First-principles data

double perovskite PtMgLa₂O₆, hydrogen interstitial; HSE06; transition level (+/-) above Ev 2.35 eV; transition level (+/-) below Ec 1.55 eV
rutile GeO₂, oxygen-site carbon; r²SCAN with HSE06 band edges (remark: further charges may be stable); acceptor level (0/-) above Ev 2.15 eV; acceptor level (0/-) below Ec 1.58 eV
AgDy₃GeS₇ [#173], sulfur monovacancy, direct coordinates 0.1 0.58 0.65, Wyckoff symbol 6c; r²SCAN with HSE06 band edges (remark: further charges may be stable; 4f levels left out); transition level (2+/0) above Ev 0.92 eV; transition level (2+/0) below Ec 2.01 eV
a-InGaZnO (atomic ratio In:Ga:Zn:O = 14.3:14.3:14.3:57.1), Ag substituting for In (Ag_In), mean over sites; HSE06 (remark: this method failed its lab check; a learned potential made the glass); donor level (+/0) above Ev 0.67 eV; donor level (+/0) below Ec 2.02 eV; acceptor level (0/-) above Ev 1.53 eV; acceptor level (0/-) below Ec 1.16 eV; double acceptor level (-/2-) above Ev 2.03 eV; double acceptor level (-/2-) below Ec 0.66 eV